Computed values

Compound	Space group	System	Theory	δ_IS (Ir, rel. to Ir metal) [mm/s]
SrFeIrP2	I-4m2	193Ir Mössbauer spectrum	r2SCAN	0.04